{"compound": "TlHPO₃", "space_group": "#14", "system": "(100) face", "method": "r²SCAN", "surface electron affinity (semilocal DFT) [eV]": 1.94, "semilocal ionisation potential IP = E_vac − EV [eV]": 5.70}